DFT results

Fe<sub>5</sub>Pt<sub>4</sub>Au (space group P4/m), (111) face by r²SCAN => work function φ 4.46 eV
Ga6N5As (space group Cm), neutral N vacancy (site 3 of 5), 24-atom cell, from the pure elements by GGA-PBEsol => E<sub>f</sub> 2.77 eV
ordered Au<sub>2</sub>In<sub>0.5</sub>Al<sub>0.5</sub> (space group C2/m) by r²SCAN => Fermi-level density of states g(E<sub>F</sub>) in the presence of SOC 0.27 per eV per atom
YPd4Al8 (space group I4/mmm) by r²SCAN => C<sub>abs</sub>/V of a small sphere in water (400–700 nm) 15 μm²/μm³, C<sub>abs</sub>/V of a small sphere in water (700–1350 nm) 5.0 μm²/μm³
KInTe<sub>2</sub> (space group I4/mcm) by r2SCAN+rVV10 => κ<sub>ph</sub>,a (300 K, r2SCAN BTE) 1.10 W/(m·K), lattice thermal conductivity along the b axis at room temperature (BTE, r2SCAN) 1.10 W/(m·K), κ<sub>L</sub> along c at room temperature (r2SCAN-BTE) 3.11 W/(m·K), Λ<sub>50</sub> at room temperature (phonon BTE, r2SCAN) 22.2 nm, κ<sub>L</sub> (avg., isotopically pure, 300 K, r2SCAN-BTE) 1.79 W/(m·K), τ<sub>4ph</sub>⁻¹/τ<sub>tot</sub>⁻¹ for heat-carrying modes (r2SCAN-BTE, T = 300 K) 13.0 %
ZnGe(SO<sub>4</sub>)<sub>3</sub> (space group R3c) by r²SCAN => effective mass of conduction electrons within the a–b plane 0.56 mₑ, conduction-band effective mass along c 0.36 mₑ
Cs<sub>3</sub>Pb<sub>2</sub>NpSe<sub>6</sub> (space group C2/m) by r2SCAN+rVV10 => E<sub>f</sub> -1.22 eV per atom
Ga<sub>2</sub>TiO<sub>5</sub> (space group P2<sub>1</sub>) by r²SCAN => C44 106 GPa, C55 63.1 GPa, C66 75.8 GPa, C15 7.4 GPa, C25 -18.8 GPa, C35 -3.5 GPa
Na<sub>2</sub>Mg(SeO<sub>4</sub>)<sub>2</sub>·2H<sub>2</sub>O (space group P-1) by r2SCAN + spin-orbit coupling => energy separation of the spin-split valence bands 0.00 meV, spin-splitting parameter α of the valence band 0.00 eV Å, spin splitting Δ<sub>CB</sub> 0.00 meV, CB spin-splitting coefficient α 0.00 eV Å
TiSi<sub>2</sub>(010) [Cmcm] on top of tetragonal Ca<sub>4</sub>As<sub>2</sub>O(001) by r2SCAN+rVV10 (remark: this method failed a lab check: work of separation) => interfacial work of separation 1.14 J/m2
Na<sub>14</sub>Cd<sub>2</sub>O<sub>9</sub> (space group P-3), hole-type charge carriers by r2SCAN + spin-orbit coupling (remark: The holes are so heavy that they may hop rather than move in bands, which the calculation assumes) => Seebeck coefficient (1e+18 cm⁻³ doping, 600 K) 916 μV K⁻¹, Seebeck coefficient (1e+19 cm⁻³ doping, 600 K) 718 μV K⁻¹, Seebeck coefficient (1e+20 cm⁻³ doping, 600 K) 520 μV K⁻¹, Seebeck coefficient (1e+21 cm⁻³ doping, 600 K) 322 μV K⁻¹
Ba<sub>2</sub>Cu<sub>2</sub>CoAmO<sub>7</sub> (space group Pmm2) by r2SCAN+U => E<sub>f</sub> -2.08 eV per atom
C12H16N2O4 (space group P21/c) by r2SCAN+rVV10 => valence-band separation E<sub>v1</sub> − E<sub>v2</sub> 0.00 eV
Pt<sub>2</sub>PI (space group P-4m2) by r²SCAN => volume per atom 22.5 A^3/atom
dolomite CaMg(CO<sub>3</sub>)<sub>2</sub> (space group R-3) by r²SCAN => position of the strongest Raman peak 1105 1/cm, area fraction of the most intense Raman line in per cent 43, scattering efficiency of the strongest Raman line 38 ×10⁻⁹ per cm per sr, total Raman scattering efficiency S 88 ×10⁻⁹ per cm per sr, average ion-clamped dielectric constant 2.66
Pu2Cl3F2 (space group C2/m) by r²SCAN => volume per atom 23.4 A^3/atom
Y<sub>2</sub>S<sub>3</sub> (space group Pnma) by r²SCAN => C44 53.1 GPa, C55 45.5 GPa, C66 41.7 GPa
Ac<sub>2</sub>GeF<sub>8</sub> (space group C2) by r²SCAN => CBM effective mass 2.30 mₑ
K2YNb5O15 (space group P4/mbm) by r²SCAN => CBM effective mass 1.10 mₑ
Bi<sub>11</sub>Co<sub>2</sub>O<sub>20</sub> (space group P1) by r²SCAN => Weiss temperature -475 K
Tl2PbZrS4 (space group C2/c) by HSE06 + spin-orbit coupling => ratio of electrical conductivity to relaxation time at 600 K without doping 2.4e-05 ×10¹⁸ per Ω m s, ratio of electrical conductivity to relaxation time at 900 K without doping 0.0021 ×10¹⁸ per Ω m s
PaSi<sub>2</sub> (space group P6/mmm) by r²SCAN => average Bader volume of Pa 20.6 Å³, average Bader volume of Si 17.3 Å³
Mn2IrCo2PtAl2 (space group P-4m2) by GGA-PBEsol => speed of sound (shear waves, polycrystal) 2.879 km s⁻¹, θ<sub>D</sub> from elastic constants 411.7 K
ZnBeTe<sub>2</sub> (space group I-42d), at 300 K by r2SCAN+rVV10 => a-axis lattice thermal conductivity 17 W/(m·K), lattice thermal conductivity along the b axis 17 W/(m·K), κ<sub>L</sub> along c 16 W/(m·K)
Ta<sub>6</sub>Nb<sub>3</sub>Te<sub>2</sub>S<sub>3</sub> (space group P2<sub>1</sub>/m) by r2SCAN+rVV10 => D<sub>calc</sub> 10.84 g cm⁻³, energy relative to the most stable decomposition products 4 meV/atom, cohesive energy per atom 6.68 eV per atom, density of states at the Fermi level 0.45 per eV per atom
Mg<sub>4</sub>Ag<sub>5</sub>Bi (space group P4/mmm), (110) face, 9.5 Å film by GGA-PBEsol => surface energy γ 0.78 J/m2
cubic NdTe(100)/cubic Sc<sub>2</sub>O<sub>3</sub>(100) stack by r2SCAN+rVV10 with HSE06 band edges (remark: this method failed a lab check: a barrier's change between two metals on one substrate; 4f levels left out) => n-type barrier height 1.04 eV, p-type barrier height 4.64 eV
Tl<sub>2</sub>ThU<sub>3</sub>O<sub>12</sub> (space group R-3m) by HSE06 => computed band gap 3.74 eV
Hf3NiRhPdAl3 (space group P-6) by r²SCAN => ⟨q<sub>Bader</sub>⟩(Hf) 1.60 e, ⟨q<sub>Bader</sub>⟩(Ni) -3.06 e, ⟨q<sub>Bader</sub>⟩(Rh) -2.65 e, ⟨q<sub>Bader</sub>⟩(Pd) -2.36 e, ⟨q<sub>Bader</sub>⟩(Al) 1.09 e
Li3Sc2AlS6 (space group C2/m) by r²SCAN => conduction-band density-of-states effective mass 1.5 mₑ, effective conduction band density of states (300 K) 4.5e+19 cm⁻³, energy separation to the next conduction band 0.39 eV, hole effective mass m<sub>h</sub>* 0.90 mₑ, hole DOS mass m<sub>dh</sub> 1.8 mₑ, valence-band effective DOS at room temperature 6.1e+19 cm⁻³
TiW<sub>4</sub> (space group C2/m) by r²SCAN => Fermi-level density of states g(E<sub>F</sub>) in the presence of SOC 0.57 per eV per atom, atomization energy per atom with SOC 7.05 eV per atom
ZrTa2C (space group Cmmm) by r2SCAN, from the optical spectrum => free-carrier plasma frequency ω<sub>p</sub> 4.32 eV